DFT results

At the r2SCAN+rVV10 level, C10H11Cl2NO2 (Pc) shows a ratio of bulk to shear moduli (K/G) of 2.40, a speed of sound (longitudinal) of 3.42 km/s, a shear sound velocity of 1.77 km/s, a Debye velocity of 1.98 km/s, a Debye temperature of 274 K and a theoretical minimum κ_L of 0.84 W m⁻¹ K⁻¹.
At the r2SCAN+rVV10 level, V7Te12 (C2/m) (remark: metallic, and in good metals electrons carry most of the heat) shows a ratio of bulk to shear moduli (K/G) of 1.81, a speed of sound (longitudinal) of 3.30 km/s, a shear sound velocity of 1.86 km/s, a Debye velocity of 2.07 km/s, a Debye temperature of 210 K and a theoretical minimum κ_L of 0.45 W m⁻¹ K⁻¹.
According to r2SCAN, InZr3C (Cmcm) (remark: metallic, and in good metals electrons carry most of the heat) has a ratio of bulk to shear moduli (K/G) of 1.54, a speed of sound (longitudinal) of 5.89 km/s, a shear sound velocity of 3.48 km/s, a Debye velocity of 3.85 km/s, a Debye temperature of 429 K and a theoretical minimum κ_L of 1.0 W m⁻¹ K⁻¹.
At the r2SCAN level, BaSrSe2O6 (R-3) shows a ratio of bulk to shear moduli (K/G) of 2.54, a speed of sound (longitudinal) of 4.10 km/s, a shear sound velocity of 2.08 km/s, a Debye velocity of 2.34 km/s, a Debye temperature of 266 K and a theoretical minimum κ_L of 0.67 W m⁻¹ K⁻¹.
At the r2SCAN+rVV10 level, TiSb3S8 (R-3m) (remark: metallic, and in good metals electrons carry most of the heat) shows a ratio of bulk to shear moduli (K/G) of 1.62, a speed of sound (longitudinal) of 4.06 km/s, a shear sound velocity of 2.36 km/s, a Debye velocity of 2.62 km/s, a Debye temperature of 275 K and a theoretical minimum κ_L of 0.61 W m⁻¹ K⁻¹.
At the r2SCAN level, La3Mg2Ni4 (C2/m) (remark: metallic, and in good metals electrons carry most of the heat) shows a ratio of bulk to shear moduli (K/G) of 3.73, a speed of sound (longitudinal) of 3.55 km/s, a shear sound velocity of 1.58 km/s, a Debye velocity of 1.78 km/s, a Debye temperature of 192 K and a theoretical minimum κ_L of 0.49 W m⁻¹ K⁻¹.
According to r2SCAN, Pd4Ba3P4 (C2/m) (remark: metallic, and in good metals electrons carry most of the heat) has a ratio of bulk to shear moduli (K/G) of 2.27, a speed of sound (longitudinal) of 4.22 km/s, a shear sound velocity of 2.22 km/s, a Debye velocity of 2.49 km/s, a Debye temperature of 265 K and a theoretical minimum κ_L of 0.62 W m⁻¹ K⁻¹.
According to r2SCAN, MnCaSi (P4/nmm) has a ratio of bulk to shear moduli (K/G) of 1.28, a speed of sound (longitudinal) of 6.02 km/s, a shear sound velocity of 3.72 km/s, a Debye velocity of 4.11 km/s, a Debye temperature of 445 K and a theoretical minimum κ_L of 0.99 W m⁻¹ K⁻¹.
According to r2SCAN, double perovskite ErBa2SbO6 has a ratio of bulk to shear moduli (K/G) of 1.62, a speed of sound (longitudinal) of 6.06 km/s, a shear sound velocity of 3.52 km/s, a Debye velocity of 3.91 km/s, a Debye temperature of 474 K and a theoretical minimum κ_L of 1.2 W m⁻¹ K⁻¹.
According to r2SCAN+rVV10, C17H12FNO (P-1) has a ratio of bulk to shear moduli (K/G) of 2.16, a speed of sound (longitudinal) of 3.71 km/s, a shear sound velocity of 1.98 km/s, a Debye velocity of 2.22 km/s, a Debye temperature of 313 K and a theoretical minimum κ_L of 0.96 W m⁻¹ K⁻¹.
According to r2SCAN, ordered Hg0.2Cd0.8O (I4/m) (remark: metallic, and in good metals electrons carry most of the heat) has a ratio of bulk to shear moduli (K/G) of 3.35, a speed of sound (longitudinal) of 4.72 km/s, a shear sound velocity of 2.18 km/s, a Debye velocity of 2.46 km/s, a Debye temperature of 309 K and a theoretical minimum κ_L of 0.90 W m⁻¹ K⁻¹.
According to r2SCAN, Ag2PtMg3 (P-3m1) (remark: metallic, and in good metals electrons carry most of the heat) has a ratio of bulk to shear moduli (K/G) of 2.56, a speed of sound (longitudinal) of 4.13 km/s, a shear sound velocity of 2.09 km/s, a Debye velocity of 2.35 km/s, a Debye temperature of 272 K and a theoretical minimum κ_L of 0.70 W m⁻¹ K⁻¹.
At the r2SCAN level, AlTi4N2 (Cmcm) (remark: metallic, and in good metals electrons carry most of the heat) shows a ratio of bulk to shear moduli (K/G) of 1.54, a speed of sound (longitudinal) of 8.58 km/s, a shear sound velocity of 5.06 km/s, a Debye velocity of 5.61 km/s, a Debye temperature of 719 K and a theoretical minimum κ_L of 1.9 W m⁻¹ K⁻¹.
At the r2SCAN+U level, WCrO4 (Cmmm) shows a ratio of bulk to shear moduli (K/G) of 1.98, a speed of sound (longitudinal) of 7.27 km/s, a shear sound velocity of 3.99 km/s, a Debye velocity of 4.45 km/s, a Debye temperature of 602 K and a theoretical minimum κ_L of 1.7 W m⁻¹ K⁻¹.
According to r2SCAN, Au2Pt7Ba3 (R-3m) (remark: metallic, and in good metals electrons carry most of the heat) has a ratio of bulk to shear moduli (K/G) of 2.80, a speed of sound (longitudinal) of 3.57 km/s, a shear sound velocity of 1.75 km/s, a Debye velocity of 1.97 km/s, a Debye temperature of 213 K and a theoretical minimum κ_L of 0.52 W m⁻¹ K⁻¹.
According to r2SCAN+U, MoCsP2O7 (P2_1/c) has a ratio of bulk to shear moduli (K/G) of 1.63, a speed of sound (longitudinal) of 5.22 km/s, a shear sound velocity of 3.03 km/s, a Debye velocity of 3.37 km/s, a Debye temperature of 405 K and a theoretical minimum κ_L of 1.0 W m⁻¹ K⁻¹.
According to r2SCAN, InFe2Hf3 (P4/mmm) (remark: metallic, and in good metals electrons carry most of the heat) has a ratio of bulk to shear moduli (K/G) of 2.17, a speed of sound (longitudinal) of 4.05 km/s, a shear sound velocity of 2.16 km/s, a Debye velocity of 2.42 km/s, a Debye temperature of 275 K and a theoretical minimum κ_L of 0.68 W m⁻¹ K⁻¹.
At the r2SCAN level, Ni5SiSb (P4/mmm) (remark: metallic, and in good metals electrons carry most of the heat) shows a ratio of bulk to shear moduli (K/G) of 2.57, a speed of sound (longitudinal) of 5.70 km/s, a shear sound velocity of 2.88 km/s, a Debye velocity of 3.23 km/s, a Debye temperature of 414 K and a theoretical minimum κ_L of 1.2 W m⁻¹ K⁻¹.
At the r2SCAN level, Rh5Ti3 (Cmmm) (remark: metallic, and in good metals electrons carry most of the heat) shows a ratio of bulk to shear moduli (K/G) of 2.40, a speed of sound (longitudinal) of 6.09 km/s, a shear sound velocity of 3.15 km/s, a Debye velocity of 3.53 km/s, a Debye temperature of 432 K and a theoretical minimum κ_L of 1.2 W m⁻¹ K⁻¹.
At the r2SCAN level, Ru4BaSb12 (Im-3) (remark: metallic, and in good metals electrons carry most of the heat) shows a ratio of bulk to shear moduli (K/G) of 1.75, a speed of sound (longitudinal) of 4.67 km/s, a shear sound velocity of 2.66 km/s, a Debye velocity of 2.96 km/s, a Debye temperature of 304 K and a theoretical minimum κ_L of 0.66 W m⁻¹ K⁻¹.
According to r2SCAN, Al3Pd3ZrY2 (Amm2) (remark: metallic, and in good metals electrons carry most of the heat) has a ratio of bulk to shear moduli (K/G) of 2.93, a speed of sound (longitudinal) of 5.04 km/s, a shear sound velocity of 2.44 km/s, a Debye velocity of 2.74 km/s, a Debye temperature of 305 K and a theoretical minimum κ_L of 0.77 W m⁻¹ K⁻¹.
At the r2SCAN+U level, V3Cs2O8 (P4bm) shows a ratio of bulk to shear moduli (K/G) of 2.00, a speed of sound (longitudinal) of 4.38 km/s, a shear sound velocity of 2.40 km/s, a Debye velocity of 2.67 km/s, a Debye temperature of 300 K and a theoretical minimum κ_L of 0.73 W m⁻¹ K⁻¹.
According to r2SCAN+U, Ti8MgO16 (P1) has a ratio of bulk to shear moduli (K/G) of 2.11, a speed of sound (longitudinal) of 7.73 km/s, a shear sound velocity of 4.16 km/s, a Debye velocity of 4.65 km/s, a Debye temperature of 625 K and a theoretical minimum κ_L of 1.8 W m⁻¹ K⁻¹.
At the r2SCAN level, Hf3PdS6 (R-3) shows a ratio of bulk to shear moduli (K/G) of 2.49, a speed of sound (longitudinal) of 3.74 km/s, a shear sound velocity of 1.91 km/s, a Debye velocity of 2.14 km/s, a Debye temperature of 233 K and a theoretical minimum κ_L of 0.56 W m⁻¹ K⁻¹.
According to r2SCAN+rVV10, C9H16O5Si2 (C2/c) has a ratio of bulk to shear moduli (K/G) of 1.66, a speed of sound (longitudinal) of 3.74 km/s, a shear sound velocity of 2.16 km/s, a Debye velocity of 2.40 km/s, a Debye temperature of 350 K and a theoretical minimum κ_L of 1.1 W m⁻¹ K⁻¹.
According to r2SCAN, TaCr3Ag2S8 (R-3m) has a ratio of bulk to shear moduli (K/G) of 3.04, a speed of sound (longitudinal) of 4.99 km/s, a shear sound velocity of 2.38 km/s, a Debye velocity of 2.68 km/s, a Debye temperature of 298 K and a theoretical minimum κ_L of 0.75 W m⁻¹ K⁻¹.
At the r2SCAN level, Zn2CuSc3 (P4/mmm) (remark: metallic, and in good metals electrons carry most of the heat) shows a ratio of bulk to shear moduli (K/G) of 1.82, a speed of sound (longitudinal) of 5.44 km/s, a shear sound velocity of 3.07 km/s, a Debye velocity of 3.41 km/s, a Debye temperature of 388 K and a theoretical minimum κ_L of 0.94 W m⁻¹ K⁻¹.
At the r2SCAN level, FePrSi (P4/nmm) (remark: metallic, and in good metals electrons carry most of the heat) shows a ratio of bulk to shear moduli (K/G) of 2.02, a speed of sound (longitudinal) of 4.45 km/s, a shear sound velocity of 2.43 km/s, a Debye velocity of 2.71 km/s, a Debye temperature of 297 K and a theoretical minimum κ_L of 0.70 W m⁻¹ K⁻¹.
At the r2SCAN level, Zn5Cu2Sr (Immm) (remark: metallic, and in good metals electrons carry most of the heat) shows a ratio of bulk to shear moduli (K/G) of 2.58, a speed of sound (longitudinal) of 3.88 km/s, a shear sound velocity of 1.96 km/s, a Debye velocity of 2.20 km/s, a Debye temperature of 253 K and a theoretical minimum κ_L of 0.65 W m⁻¹ K⁻¹.
According to r2SCAN, In3Zr3Sc2 (Pmmm) (remark: metallic, and in good metals electrons carry most of the heat) has a ratio of bulk to shear moduli (K/G) of 2.40, a speed of sound (longitudinal) of 4.46 km/s, a shear sound velocity of 2.31 km/s, a Debye velocity of 2.58 km/s, a Debye temperature of 273 K and a theoretical minimum κ_L of 0.64 W m⁻¹ K⁻¹.
According to r2SCAN, Zn8Ba3 (Immm) (remark: metallic, and in good metals electrons carry most of the heat) has a ratio of bulk to shear moduli (K/G) of 4.84, a speed of sound (longitudinal) of 2.93 km/s, a shear sound velocity of 1.18 km/s, a Debye velocity of 1.33 km/s, a Debye temperature of 135 K and a theoretical minimum κ_L of 0.34 W m⁻¹ K⁻¹.
At the r2SCAN level, SnMg2O4 (Pbam) shows a ratio of bulk to shear moduli (K/G) of 1.66, a speed of sound (longitudinal) of 7.37 km/s, a shear sound velocity of 4.26 km/s, a Debye velocity of 4.73 km/s, a Debye temperature of 632 K and a theoretical minimum κ_L of 1.8 W m⁻¹ K⁻¹. When SnMg2O4 (spinel, Fd-3m) is measured, the longitudinal speed of sound is 6.83 km/s (polycrystal) and the transverse speed of sound is 3.91 km/s (polycrystal).